Simulation summary

Pd4PtAgAu2 [P4/mmm]
functional: r2SCAN
ρλ along the worst axis: 12.8 ×10⁻¹⁶ Ω m²

AuGe2Te2 [C2/c]
functional: r²SCAN+rVV10
ρλ along the worst axis: 38.1 ×10⁻¹⁶ Ω m²

HfTiC [P3m1]
functional: r2SCAN
ρλ along the worst axis: 27.2 ×10⁻¹⁶ Ω m²

Ca2Au2Sb [Immm]
functional: r²SCAN+rVV10
ρλ along the worst axis: 26.3 ×10⁻¹⁶ Ω m²